Computed values

Calculations on Ti2WSi6 (C222) with r²SCAN yield an interband imaginary permittivity ε″ at 0.5 eV of 41, an interband imaginary permittivity ε″ at 0.75 eV of 26, an interband imaginary permittivity ε″ at 1 eV of 21, an interband imaginary permittivity ε″ at 1.25 eV of 18, an interband imaginary permittivity ε″ at 1.5 eV of 17 and an interband imaginary permittivity ε″ at 2 eV of 14.

With r²SCAN, we obtain for Ce4PuO10 (I4/mmm) a Pu–O nearest-neighbor distance of 2.34 angstrom and a Ce–O nearest-neighbor distance of 2.35 angstrom.

Calculations on Ba2Pt4SnSb3 (P-4m2) with r²SCAN yield a bulk resistivity times mean free path along the axis where the product is largest of 38.1 ×10⁻¹⁶ Ω m².

Calculations on AgZn2WO6 (P1) with r²SCAN yield an E_hull of 92 meV per atom, a cohesive energy of 4.63 eV/atom, a ρ of 7.04 g/cm^3 and a formation energy E_f calculated with spin–orbit coupling (SOC) of -1.545 eV/atom.

With r²SCAN, we obtain for La2RhGa (P2_1/m) a σ_abs/V for a small spherical nanoparticle in water at λ = 400–700 nm of 17 μm²/μm³ and a σ_abs/V for a small spherical nanoparticle in water at λ = 700–1350 nm of 5.6 μm²/μm³.

With r²SCAN, we obtain for Zr3NbSn2C2 (P3m1) a reflectivity at 450 nm of 48 %, a reflectivity at 550 nm of 47 %, a reflectivity at 633 nm of 46 % and a reflectivity at 650 nm of 47 %.

Calculations on LiCoC4O4 (P-43m) (at 6 GPa) with HSE06+BSE yield a lowest bright exciton energy of 3.135 eV and a refractive index at 589 nm including excitonic effects of 1.867.

With r²SCAN, we obtain for rhombohedral NaAsF6 (R-3) a ratio of bulk to shear moduli (K/G) of 1.12, a longitudinal wave velocity of 2.80 km/s, a transverse acoustic velocity of 1.79 km/s, an average acoustic velocity of 1.96 km/s, a Debye temperature of 245 K and a κ_ph,min of 0.62 W/m-K.

With r²SCAN, we obtain for RbLiOs2O8 (C2/m) an E_hull of 35 meV per atom, a cohesive energy of 4.80 eV/atom, a ρ of 4.93 g/cm^3 and a formation energy E_f calculated with spin–orbit coupling (SOC) of -1.354 eV/atom.

Calculations on LaWB4 (Pbam) with r²SCAN yield a bulk modulus K of 202 GPa.

With HSE06, we obtain for Cd3Hg2S5 (R3m) (uniaxially strained by -1% along [0001]) a mean transverse strain ε_trans of 0.298 %.

Calculations on C15H13Cl3EuN3O (P-1) with r2SCAN+rVV10 yield an average Bader charge of N of -1.33 e, an average Bader charge of H of 0.18 e, an average Bader charge of Eu of 2.08 e, an average Bader charge of C of 0.20 e, an average Bader charge of O of -1.24 e and an average Bader charge of Cl of -0.73 e.

With PBEsol+DMFT, we obtain for CoPt4Zn (P4/mmm) a largest long-lived d-shell local moment in the paramagnetic state of 1.353 μB, a maximum instantaneous local moment of a d shell of 1.779 μB and a m*/m_band of 2.375.

With r2SCAN+rVV10, we obtain for CaLaN (P4/nmm) a layer strain upon isolation from the bulk of 0.0 %, an interlayer distance in the bulk crystal of 10.30 angstrom and a shortest distance between atoms in adjacent layers of 3.90 angstrom.

With r2SCAN with HSE06 band edges, we obtain for a-Al2O3 covered by Hf3Mn (remark: a learned potential made the glass; doubtful) a hole Schottky barrier of 4.61 eV.

Calculations on Co3Ni5 (P2/m) with r²SCAN (remark: metallic, and in good metals electrons carry most of the heat) yield a ratio of bulk to shear moduli (K/G) of 2.16, a longitudinal wave velocity of 6.22 km/s, a transverse acoustic velocity of 3.32 km/s, an average acoustic velocity of 3.71 km/s, a Debye temperature of 503 K and a κ_ph,min of 1.5 W/m-K.